Within LAK, trigonal SrBe2P2 (P-3m1, No. 164) is found to have a cell volume of 88.35 Å³ and a number of formula units Z of 1.
orthorhombic TiGeO4 (Cmmm, No. 65) was studied in PET-OMat-S+D3(BJ) (machine-learned potential), where its unit cell volume equals 121.0 Å³ and its number of formula units Z equals 2.
Hf4Ti2OsRu (P4/mmm) was studied in r2SCAN meta-GGA, where its unit cell volume equals 146.8 Å³ and its number of formula units Z equals 1.
tetragonal ScPt5Pb2 (I4/mmm, No. 139) was studied in DFT (PBEsol), where its conventional cell volume (Z = 2) equals 318.4 Å³.
Within r2SCAN-L, Cs2Ca2AsSb (P4mm) is found to have a unit cell volume of 238.7 Å³, a number of formula units Z of 1 and a volume per atom of 39.78 Å³.
rhombohedral Cd3Hg2Te5 (R3m, No. 160) was studied in WC, where its cell volume V (hexagonal axes) equals 1037 Å³, its number of atoms in the cell equals 30 and its volume per atom equals 34.58 Å³.
tetragonal In2SeCl4 (I4/mmm, No. 139) was studied in B1WC, where its unit cell volume equals 414.7 Å³ and its number of formula units Z equals 2.
Within r2SCAN meta-GGA, monoclinic SrMgTaN3 (Cc, No. 9) is found to have a volume of the unit cell (Z = 4) of 378.0 Å³.
Within r2SCAN meta-GGA, tetragonal YNiHgSn2 (I-4m2, No. 119) is found to have a unit cell volume (10 atoms) of 224.0 Å³ and a volume per atom of 22.40 Å³.
Within GFN1-xTB (tight binding), rhombohedral In3GaAl3P7 (R3m, No. 160) is found to have a cell volume (hexagonal axes, Z = 3) of 991.7 Å³ and a volume per atom of 23.61 Å³.
monoclinic Cd2O(OH)F (C2/m, No. 12) was studied in r2SCAN+rVV10, where its cell volume equals 305.5 Å³ and its number of atoms in the cell equals 24.
Within r2SCAN meta-GGA, HfAuCuZn (F-43m) is found to have a conventional cell volume (16 atoms) of 255.2 Å³.
monoclinic Sc2InN3 (C2/c, No. 15) was studied in DFT (PBEsol), where its conventional cell volume (Z = 4) equals 279.1 Å³.
Within r2SCAN meta-GGA, La2Ni4RhGe3 (P-4m2) is found to have a unit-cell volume of 169.6 Å³ and a number of atoms in the cell of 10.
GdCu8As2P3 (Pmmn) was studied in PBE+U, where its unit cell volume equals 426.4 Å³ and its number of atoms in the cell equals 28.
Within DFT (PBEsol), trigonal SrZn2Sb2 (P-3m1, No. 164) is found to have a conventional cell volume (5 atoms) of 132.5 Å³.
Within DFT (PBEsol), monoclinic K3NbO2SeS (Cm, No. 8) is found to have a unit cell volume (Z = 2) of 444.4 Å³.
tetragonal W3Cu2 (I4/mmm, No. 139) was studied in HSE06 hybrid DFT, where its unit-cell volume equals 143.3 Å³ and its number of formula units Z equals 2.
Within DFT (PBEsol), hexagonal BaAuSn (P63/mmc, No. 194) is found to have a unit cell volume (6 atoms) of 184.3 Å³ and a volume per atom of 30.72 Å³.
Within r2SCAN meta-GGA, tetragonal Fe4Ni5 (I4/mmm, No. 139) is found to have a cell volume V of 201.4 Å³, a number of atoms in the cell of 18 and a volume per atom of 11.19 Å³.
Within r2SCAN meta-GGA, rhombohedral BAlNAs (R3m, No. 160) is found to have a unit cell volume (hexagonal axes) of 310.7 Å³ and a number of formula units Z of 6.
orthorhombic Rb2HfO3 (Pnma, No. 62) was studied in HSE06 hybrid DFT, where its unit cell volume equals 469.9 Å³ and its number of atoms in the cell equals 24.
Within r2SCANh, tetragonal AuIn5Se8 (P-42m, No. 111) is found to have a unit cell volume of 401.1 Å³ and a number of atoms in the cell of 14.
monoclinic Ti2Al6Si (C2/m, No. 12) was studied in r2SCAN meta-GGA, where its cell volume V (Z = 2) equals 279.7 Å³.